Calculated properties

Crystal, Space group, Functional, Result
orthorhombic VNbO₄, "Cmmm, No. 65", DFT-PBE, conventional cell volume 133.7 Å³; number of atoms in the cell 12
rhombohedral Mg₃BeSe₂Te₂, "R3m, No. 160", DFT (r2SCAN), "conventional cell volume (hexagonal axes, 24 atoms) 651.3 Å³; volume per atom 27.14 Å³"
hexagonal Sc₂MnSiN₄, "P6̄m2, No. 187", DFT-PBE, conventional cell volume 94.34 Å³; number of atoms in the cell 8
rhombohedral ScAlO₃ (scandium aluminate), "R3̄, No. 148", DFT (LDA), conventional cell volume (hexagonal axes) 293.5 Å³; number of formula units Z 6; volume per atom 9.784 Å³